r²SCAN+rVV10 predicts that rhombohedral Al1 Au1 S2 in R-3m has a theoretical density of 6.25 g/cm^3 and a cohesive energy per atom of 4.28 eV/atom. DFT-PBEsol predicts that BeMgZnTe3 in P3m1 has a theoretical density of 4.820 g/cm^3, an avg. NN distance rNN of 2.557 Å, an a-axis lattice constant of 4.250 Å, a length of lattice vector c of 10.60 Å and a mean distance between the magnesium site and the 4 closest atoms of 2.733 Å.